Calculated properties

When Cs2Rb3IrO6 (space group C2/m) is calculated with HSE06, the highest Ir on-site moment magnitude within atom-centered spheres is 0.80 μ_B and the highest O on-site moment magnitude within atom-centered spheres is 0.25 μ_B.

We ran r2SCAN on KTaSi2O7 (space group P4bm) and found that its modulus of elasticity in shear is 65 GPa and its Young's modulus is 166 GPa.

When Hf4MoGe3 (space group I4/mcm) is calculated with r2SCAN, the lightness in the CIE L*a*b* color space is 73, the CIE a* is 2, the yellowness (b*) is 3 and the C* value in CIELAB color space is 3.

We ran r2SCAN on a random mixed crystal of YxSc1−xVO4 (x = 0.5) (space group I41/a) and found that its average nearest-neighbor distance d(Y–O) is 2.35 Å and its average nearest-neighbor distance d(Sc–O) is 2.25 Å.